First-principles data

DFT (r2SCAN) run on YbAu2In4 (space group P21/m) finished: volume of the unit cell (14 atoms) = 320.2 Å³, volume per atom = 22.87 Å³
MACE-MPA-0 (machine-learned potential) run on IrPt (space group R-3m) finished: volume of the unit cell (hexagonal axes) = 89.51 Å³, number of atoms in the cell = 6
DFT-PBEsol run on MoP2 (space group C2/m) finished: volume of the unit cell (12 atoms) = 171.3 Å³, volume per atom = 14.27 Å³
MACE-MPA-0+D3(BJ) (machine-learned potential) run on rock-salt NaF (space group Fm-3m) finished: volume of the unit cell = 100.4 Å³, number of atoms in the cell = 8, volume per atom = 12.55 Å³
r2SCAN+rVV10 run on InHf2SbTe2 (space group P-4m2) finished: volume of the unit cell = 142.5 Å³, number of atoms in the cell = 6
r2SCAN+rVV10 run on In4GeSb4 (space group I4/m) finished: volume of the unit cell = 561.2 Å³, number of formula units Z = 2
PET-MAD-S 1.6 (machine-learned potential) run on CuSbS2 (space group Pnma) finished: volume of the unit cell = 334.9 Å³, number of formula units Z = 4
DFT-PBEsol run on Sn2Hg2SeTe3 (space group R-3m) finished: volume of the unit cell (hexagonal axes) = 665.4 Å³, number of atoms in the cell = 24, volume per atom = 27.73 Å³
DFT-PBEsol run on ordered In0.5Al0.5P (space group P3m1) finished: volume of the unit cell = 91.23 Å³, number of atoms in the cell = 4
TPSS run on HfPdCu (space group P4/nmm) finished: volume of the unit cell = 95.28 Å³, number of atoms in the cell = 6
optPBE-vdW run on D024 ZrPd3 finished: volume of the unit cell = 263.6 Å³, number of formula units Z = 4, volume per atom = 16.48 Å³
DFT-PBEsol run on Li2HgSiS2Se2 (space group Fmm2) finished: volume of the unit cell = 707.0 Å³, number of atoms in the cell = 32
DFT (r2SCAN) run on La4N2S2Se (space group C2/m) finished: volume of the unit cell = 467.3 Å³, number of atoms in the cell = 18
DFT-PBEsol run on Ta6MnFeIr8 (space group Immm) finished: volume of the unit cell (Z = 2) = 477.8 Å³, volume per atom = 14.93 Å³
DFT-PBEsol run on mixed-valence perovskite CsAuI3 finished: volume of the unit cell (20 atoms) = 796.0 Å³, volume per atom = 39.80 Å³
DFT-PBEsol run on ZnCd7S2Se2Te4 (space group Pm) finished: volume of the unit cell = 470.6 Å³, number of formula units Z = 1